DFT results

Formula, Symmetry, System, Theory, Result
indium(II) sulfide, P6₃/mmc, carriers: holes, "PBEsol, with HSE06's band energies", "ρ_acoustic/ρ_total for holes, to the nearest 5% 5 %; density of states effective mass m*_d of holes from HSE06 bands 1.25 m_e"
CuAl₃P₂Se₂, P4̄m2, -, "PBEsol, with HSE06's band energies", "ρ_acoustic/ρ_total for holes, to the nearest 5% 5 %; τ_m (holes) 31 fs; μ_h along c (tetragonal, trigonal or hexagonal) 36 cm²/(V s); full-matrix-element hole mobility along the axis where it is largest 61 cm²/(V s); absolute value of the Seebeck coefficient S at p = 10¹⁸ cm⁻³ (p-type, same model) 510 μV K⁻¹; density of states effective mass m*_d of holes from HSE06 bands 1.40 m_e"
In3AlO6, R-3, -, "PBEsol, with HSE06's band energies", "ρ_acoustic/ρ_total for holes, to the nearest 5% 10 %; τ_m (holes) 6 fs; μ_h along c (tetragonal, trigonal or hexagonal) 3 cm²/(V s); full-matrix-element hole mobility along the axis where it is largest 3 cm²/(V s); absolute value of the Seebeck coefficient S at p = 10¹⁸ cm⁻³ (p-type, same model) 730 μV K⁻¹; density of states effective mass m*_d of holes from HSE06 bands 11.70 m_e"